Simulation summary

According to r2SCAN+rVV10, C11H16Cl2CuN4 (P-1) has an elastic constant (C11) of 31.5 GPa, an elastic constant (C12) of 14.3 GPa, an elastic constant (C13) of 12.6 GPa, an elastic constant (C22) of 38.4 GPa, an elastic constant (C23) of 28.6 GPa and an elastic constant (C33) of 41.3 GPa.
At the band alignment in G0W0 (on r2SCAN's bands) level, a MgHgS2(001) slab (P-4m2) shows a surface ionisation energy by G0W0 at the most stable face of 7.14 eV and a surface electron affinity by G0W0 of 4.68 eV.
At the r2SCAN meta-GGA level, V3NiP4 (Pm) shows a states at the Fermi level per eV per atom of its element (V 3d) of 0.60, a states at the Fermi level per eV per atom of its element (Ni 3d) of 0.41 and a states at the Fermi level per eV per atom of its element (P 3p) of 0.091.
At the r2SCAN meta-GGA level, Cu6Zn8Ge (R-3) shows a colour CIELAB (L*) of 86, a colour CIELAB (a*) of 1, a colour CIELAB (b*) of 6 and a colour CIELAB (C*) of 6.
At the r2SCAN+rVV10 level, Sr6CuSb2 (P-62m) shows a mean Bader charge (Sr) of 1.20 e, a mean Bader charge (Cu) of -2.81 e and a mean Bader charge (Sb) of -2.19 e.
At the r2SCAN+U level, MgCoF6 (R-3) (absolute temperature 300 K) shows a cubic forces at classical thermal displacements percent of harmonic of 17, a four phonon percent of heat carrying phonons scattering of 11 and a tunnelling percent of conductivity of 4.
According to r2SCAN+rVV10, P41212 SiO2(001) on C2/c SrGeO3(10-1) has a shortest distance across of 1.62 Å.
According to r2SCAN meta-GGA, Cd2Pd3O8 (R-3m) has a volume of 13 Å³/atom.
According to r2SCAN meta-GGA, ScRuZn2 (I4/mmm) has a states at the Fermi level of 0.34 per eV per atom.
According to r2SCAN+rVV10, CsSmMnSe3 (Cmcm) (absolute temperature 600 K) has a median speed (heat carriers along the best direction) of 1.2 km/s and a median lifetime (heat carriers along the best direction) of 3.5 ps.
According to r2SCAN+SOC, electrons in Ba2CuO2Cl (R-3m) has a Seebeck coefficient at 600 K (doping 1e+18 per cm³) of -718 μV/K, a Seebeck coefficient at 600 K (doping 1e+19 per cm³) of -520 μV/K, a Seebeck coefficient at 600 K (doping 1e+20 per cm³) of -323 μV/K and a Seebeck coefficient at 600 K (doping 1e+21 per cm³) of -134 μV/K.
At the HSE06+SOC level, hole carriers in Ba2Ca2As2O (I4/mmm) shows a highest power factor over relaxation time (300 K) of 3.3 ×10¹⁰ W/(m K² s) and a highest power factor over relaxation time (900 K) of 22 ×10¹⁰ W/(m K² s).